Computed values

orthorhombic CuHg2Te2I (Cmc21)
functional: r2SCAN+rVV10
volume of the unit cell: 777.6 Å³
number of atoms in the cell: 24

Pt3AgCu8 (C2/m)
functional: EAM (force field)
unit cell volume: 298.4 Å³
number of formula units Z: 2

cubic LiReOs2 intermetallic (Fm-3m)
functional: r²SCAN
unit cell volume (16 atoms): 215.2 Å³

tetragonal Ba3Sn2 intermetallic (P4/mbm)
functional: r²SCAN
unit cell volume: 432.3 Å³
number of atoms in the cell: 10
volume per atom: 43.23 Å³

gamma-TeO2 (P212121)
functional: HSE06
volume of the unit cell: 197.5 Å³
number of formula units Z: 4

tetragonal EuFeGe3 (europium iron germanide) (I4mm)
functional: r²SCAN
cell volume: 188.3 Å³
number of atoms in the cell: 10
volume per atom: 18.83 Å³

Rb2ZnGeS4 (I-42m)
functional: HSE06
unit cell volume: 413.5 Å³
number of atoms in the cell: 16

tetragonal Be2CuGaSe4 (beryllium copper gallium selenide) (I-42m)
functional: PBEsol
cell volume: 305.2 Å³
number of formula units Z: 2

rhombohedral NbCoNi3Ag intermetallic (R3m)
functional: r²SCAN
unit cell volume (hexagonal axes, 18 atoms): 222.6 Å³
volume per atom: 12.37 Å³

SnGe7Pb4 (Cm)
functional: PET-MAD-S 1.6 (machine-learned potential)
unit cell volume: 719.6 Å³
number of atoms in the cell: 24

LuPt2In (P63/mmc)
functional: r²SCAN
unit cell volume (8 atoms): 156.6 Å³

epsilon-tellurium tetraiodide
functional: SCAN
conventional cell volume: 3543 Å³
number of formula units Z: 16
volume per atom: 44.29 Å³

CoSbTe (P21/c)
functional: r²SCAN
cell volume (Z = 4): 251.0 Å³

orthorhombic Pb2SbNbO6 (Amm2)
functional: PBEsol
unit cell volume: 312.0 Å³
number of formula units Z: 2

rhombohedral Al5N2P3 (R3m)
functional: HSEsol
unit cell volume (hexagonal axes, Z = 3): 475.7 Å³

Zn3TeS2 (I212121)
functional: Stillinger-Weber (force field)
unit cell volume (24 atoms): 512.8 Å³

W2Ir3Zn (P4/mmm)
functional: PBEsol
volume of the unit cell (6 atoms): 86.28 Å³
volume per atom: 14.38 Å³

rhombohedral RbTiF5 (rubidium titanium fluoride) (R-3c)
functional: r2SCAN+U
volume of the unit cell (hexagonal axes): 695.5 Å³
number of atoms in the cell: 42

orthorhombic AgInSeS (I212121)
functional: PBE
cell volume V (16 atoms): 431.7 Å³

SrMgSn2Se4 (Cmmm)
functional: r2SCAN-L
unit-cell volume (16 atoms): 422.9 Å³

Hg5Zn3S7Se (P3m1)
functional: PET-OMat-S (machine-learned potential)
volume of the unit cell (16 atoms): 396.3 Å³

monoclinic TiSi2O6 (C2)
functional: PET-OMat-S (machine-learned potential)
unit cell volume (18 atoms): 277.5 Å³

monoclinic Li2AsPS6 (Cm)
functional: PBE
unit cell volume (Z = 2): 449.4 Å³

rhombohedral Ag4CaSb2 (silver calcium antimonide) (R-3m)
functional: HSE12s+SOC
unit cell volume (hexagonal axes): 478.5 Å³
number of atoms in the cell: 21